Computed values

Calculations on Lu2O3 [R-3c] (at 600 K) with r²SCAN yield a frequency at 50% cumulative lattice thermal conductivity of 49 cm^-1 and a frequency at 90% cumulative lattice thermal conductivity of 138 cm^-1.
With r²SCAN+rVV10, we obtain for the As3Cd3GeHg3S12Tl (10-11) surface [R3] a specific surface energy of 0.49 J/m2.